Q: What does PBEsol+DMFT at 600 K with a fixed double counting, paramagnetic give for Ti5GaSb2 (space group I4/mcm)?
A: The energy gap from paramagnetic DMFT is 0.0 eV, the m*/m_band (DMFT) is 1.25, the Sommerfeld coefficient γ per formula unit from DMFT is 16.2 mJ/(mol K²), the maximum root-mean-square z component of the instantaneous local moment in DMFT is 1.68 μ_B and the largest long-time local moment (z component, paramagnetic DMFT) is 0.21 μ_B.

Task: estimate the PBEsol+DMFT at 600 K with a fixed double counting, paramagnetic result for V3Fe2C2 (space group I4/mmm) (double counting: fixed, bands: pbesol, kelvin: 600).
Answer: energy gap from paramagnetic DMFT 0.0 eV, m*/m_band (DMFT) 1.80, Sommerfeld coefficient γ per formula unit from DMFT 29.6 mJ/(mol K²), largest long-time local moment (z component, paramagnetic DMFT) 0.53 μ_B and maximum root-mean-square z component of the instantaneous local moment in DMFT 1.83 μ_B

Task: estimate the PBEsol+DMFT at 600 K with a fixed double counting, paramagnetic result for FeB2 (space group P6_3/mmc) (double counting: fixed, bands: pbesol, kelvin: 600).
Answer: energy gap from paramagnetic DMFT 0.0 eV, m*/m_band (DMFT) 1.39, Sommerfeld coefficient γ per formula unit from DMFT 3.9 mJ/(mol K²), largest long-time local moment (z component, paramagnetic DMFT) 0.26 μ_B and maximum root-mean-square z component of the instantaneous local moment in DMFT 1.71 μ_B

Task: estimate the PBEsol+DMFT at 600 K, paramagnetic result for VO (space group Pm-3m) (double counting: following, bands: pbesol, kelvin: 600).
Answer: energy gap from paramagnetic DMFT 0.0 eV, m*/m_band (DMFT) 1.60, Sommerfeld coefficient γ per formula unit from DMFT 5.3 mJ/(mol K²), largest long-time local moment (z component, paramagnetic DMFT) 0.40 μ_B and maximum root-mean-square z component of the instantaneous local moment in DMFT 1.80 μ_B

Q: What does PBEsol+DMFT at 600 K with a fixed double counting, paramagnetic give for BaPd6TiSe2S6 (space group R-3) (double counting: fixed, bands: pbesol, kelvin: 600)?
A: The energy gap from paramagnetic DMFT is 0.0 eV, the m*/m_band (DMFT) is 1.27, the Sommerfeld coefficient γ per formula unit from DMFT is 30.6 mJ/(mol K²), the largest long-time local moment (z component, paramagnetic DMFT) is 0.54 μ_B and the maximum root-mean-square z component of the instantaneous local moment in DMFT is 1.47 μ_B.

Q: What does PBEsol+DMFT at 600 K with a fixed double counting, paramagnetic give for TiMnPt2 (space group P4/mmm)?
A: The energy gap from paramagnetic DMFT is 0.0 eV, the maximum root-mean-square z component of the instantaneous local moment in DMFT is 3.41 μ_B and the largest long-time local moment (z component, paramagnetic DMFT) is 3.14 μ_B.

Task: estimate the r2SCAN+DMFT at 600 K with J = 1.25 eV and a fixed double counting, paramagnetic result for Co3Pt (space group Pm-3m) (j: 1.25, double counting: fixed, bands: r2scan, kelvin: 600).
Answer: energy gap from paramagnetic DMFT 0.0 eV, largest long-time local moment (z component, paramagnetic DMFT) 1.21 μ_B and maximum root-mean-square z component of the instantaneous local moment in DMFT 1.80 μ_B

Q: What does r2SCAN+DMFT at 600 K with a fixed double counting, paramagnetic give for Hf6Nb2Mn11 (space group R-3m)?
A: The energy gap from paramagnetic DMFT is 0.0 eV, the maximum root-mean-square z component of the instantaneous local moment in DMFT is 2.35 μ_B and the largest long-time local moment (z component, paramagnetic DMFT) is 1.10 μ_B.

Q: What does r2SCAN+DMFT at 600 K with a fixed double counting, paramagnetic give for Ti4Mn2O (space group Fd-3m) (double counting: fixed, bands: r2scan, kelvin: 600)?
A: The energy gap from paramagnetic DMFT is 0.0 eV, the m*/m_band (DMFT) is 1.26, the long-time μ_loc (DMFT) is 0.29 μ_B and the instantaneous on-site magnetic moment m_inst (DMFT) is 2.07 μ_B.

Task: estimate the r2SCAN+DMFT at 600 K with a fixed double counting, paramagnetic result for Sc3Ti2Co2Pd13 (space group P4/mmm) (double counting: fixed, bands: r2scan, kelvin: 600).
Answer: energy gap from paramagnetic DMFT 0.0 eV

Task: estimate the PBEsol+DMFT at 600 K with U = 6.3 eV, no U on the anions and a fixed double counting, paramagnetic result for Mn2ZnN (space group Cmcm) (u: 6.3, double counting: fixed, bands: pbesol, kelvin: 600).
Answer: energy gap from paramagnetic DMFT 0.0 eV, largest long-time local moment (z component, paramagnetic DMFT) 2.60 μ_B and maximum root-mean-square z component of the instantaneous local moment in DMFT 3.06 μ_B

Task: estimate the PBEsol+DMFT at 600 K with U = 7.6 eV and a fixed double counting, paramagnetic result for TiMo2Fe2Ru4Zn2Sb (space group I4/mmm) (u: 7.6, double counting: fixed, bands: pbesol, kelvin: 600).
Answer: energy gap from paramagnetic DMFT 0.0 eV, m*/m_band (DMFT) 1.84, Sommerfeld coefficient γ per formula unit from DMFT 29.1 mJ/(mol K²), largest long-time local moment (z component, paramagnetic DMFT) 0.63 μ_B and maximum root-mean-square z component of the instantaneous local moment in DMFT 1.90 μ_B

Task: estimate the r2SCAN+DMFT at 600 K with U = 3 eV and J = 0.4 eV, paramagnetic result for Ta2TcO7 (space group I-4m2) (u: 3.0, j: 0.4, double counting: following, bands: r2scan, kelvin: 600).
Answer: energy gap from paramagnetic DMFT 0.0 eV, largest long-time local moment (z component, paramagnetic DMFT) 2.32 μ_B and maximum root-mean-square z component of the instantaneous local moment in DMFT 2.62 μ_B

Task: estimate the PBEsol+DMFT at 600 K with J = 0.7 eV and a fixed double counting, paramagnetic result for FePd2Se2 (space group Ibam) (j: 0.7, double counting: fixed, bands: pbesol, kelvin: 600).
Answer: energy gap from paramagnetic DMFT 0.0 eV, m*/m_band (DMFT) 2.08, Sommerfeld coefficient γ per formula unit from DMFT 16.0 mJ/(mol K²), largest long-time local moment (z component, paramagnetic DMFT) 1.00 μ_B and maximum root-mean-square z component of the instantaneous local moment in DMFT 2.05 μ_B

Task: estimate the r2SCAN+DMFT at 600 K with a fixed double counting, paramagnetic result for MgCrAs (space group Amm2).
Answer: energy gap from paramagnetic DMFT 0.0 eV, instantaneous on-site magnetic moment m_inst (DMFT) 4.288 μ_B and long-time μ_loc (DMFT) 4.19 μ_B

Q: What does PBEsol+DMFT at 600 K with a fixed double counting, paramagnetic give for YVNi (space group P-4m2) (double counting: fixed, bands: pbesol, kelvin: 600)?
A: The energy gap from paramagnetic DMFT is 0.0 eV, the m*/m_band (DMFT) is 1.40, the Sommerfeld coefficient γ per formula unit from DMFT is 14.7 mJ/(mol K²), the largest long-time local moment (z component, paramagnetic DMFT) is 0.70 μ_B and the maximum root-mean-square z component of the instantaneous local moment in DMFT is 2.12 μ_B.

Q: What does PBEsol+DMFT at 600 K with a fixed double counting, paramagnetic give for Sr2La2FeTi3SiN7 (space group P2_1/m) (double counting: fixed, bands: pbesol, kelvin: 600)?
A: The energy gap from paramagnetic DMFT is 0.0 eV, the m*/m_band (DMFT) is 2.35, the Sommerfeld coefficient γ per formula unit from DMFT is 23.3 mJ/(mol K²), the largest long-time local moment (z component, paramagnetic DMFT) is 1.11 μ_B and the maximum root-mean-square z component of the instantaneous local moment in DMFT is 2.00 μ_B.

Q: What does PBEsol+DMFT at 600 K with a fixed double counting, paramagnetic give for Cu2NiS2 (space group P-42_1m) (double counting: fixed, bands: pbesol, kelvin: 600)?
A: The energy gap from paramagnetic DMFT is 0.0 eV, the m*/m_band (DMFT) is 1.36, the Sommerfeld coefficient γ per formula unit from DMFT is 3.2 mJ/(mol K²), the largest long-time local moment (z component, paramagnetic DMFT) is 0.16 μ_B and the maximum root-mean-square z component of the instantaneous local moment in DMFT is 1.03 μ_B.

Q: What does PBEsol+DMFT at 300 K with a fixed double counting, paramagnetic give for inverse Heusler Ti2MnGa (double counting: fixed, bands: pbesol, kelvin: 300)?
A: The energy gap from paramagnetic DMFT is 0.0 eV, the largest long-time local moment (z component, paramagnetic DMFT) is 0.40 μ_B and the maximum root-mean-square z component of the instantaneous local moment in DMFT is 2.44 μ_B.

Q: What does r2SCAN+DMFT at 600 K, paramagnetic give for Zr2Mn3Ge (space group P63/mmc) (double counting: following, kelvin: 600)?
A: The energy gap from paramagnetic DMFT is 0.0 eV and the maximum root-mean-square z component of the instantaneous local moment in DMFT is 2.55 μ_B.

Q: What does PBEsol+DMFT at 600 K with a fixed double counting, paramagnetic give for TiCo7 (space group Fm-3m) (double counting: fixed, bands: pbesol, kelvin: 600)?
A: The energy gap from paramagnetic DMFT is 0.0 eV, the m*/m_band (DMFT) is 1.90, the Sommerfeld coefficient γ per formula unit from DMFT is 56.2 mJ/(mol K²), the largest long-time local moment (z component, paramagnetic DMFT) is 0.60 μ_B and the maximum root-mean-square z component of the instantaneous local moment in DMFT is 1.62 μ_B.

Task: estimate the r2SCAN+DMFT at 600 K with a fixed double counting, paramagnetic result for ErNiAl4 (space group Cmcm) (remark: 4f levels left out; 4f moments left out).
Answer: energy gap from paramagnetic DMFT 0.0 eV, m*/m_band (DMFT) 1.00, Sommerfeld coefficient γ per formula unit from DMFT 3.9 mJ/(mol K²), maximum root-mean-square z component of the instantaneous local moment in DMFT 0.91 μ_B and largest long-time local moment (z component, paramagnetic DMFT) 0.00 μ_B

Q: What does PBEsol+DMFT at 600 K with a fixed double counting, paramagnetic give for SrLaFeTiSiN3 (space group P4/nmm) (double counting: fixed, bands: pbesol, kelvin: 600)?
A: The energy gap from paramagnetic DMFT is 0.0 eV, the m*/m_band (DMFT) is 1.65, the Sommerfeld coefficient γ per formula unit from DMFT is 9.5 mJ/(mol K²), the largest long-time local moment (z component, paramagnetic DMFT) is 0.62 μ_B and the maximum root-mean-square z component of the instantaneous local moment in DMFT is 1.81 μ_B.